YMgGa<sub>3</sub> (space group I-4m2, #119) by DFT (r2SCAN) → E<sub>hull</sub> 69 meV/atom, cohesive energy of the solid 3.33 eV per atom, density of states at the Fermi energy 0.48 per eV per atom, bare electronic specific heat coefficient γ 5.65 mJ/(mol K²), crystallographic density D<sub>x</sub> 5.43 g/cm3
Na<sub>2</sub>Zn<sub>2</sub>O<sub>3</sub> (space group P4<sub>3</sub>2<sub>1</sub>2, #96) by DFT (r2SCAN) → vib. entropy (50 K) 11.2 J/(mol K), vib. entropy (100 K) 45.5 J/(mol K), vib. entropy (200 K) 114.8 J/(mol K), vib. entropy (298 K) 170.1 J/(mol K), vib. entropy (600 K) 280.7 J/(mol K), vib. entropy (1000 K) 367.5 J/(mol K)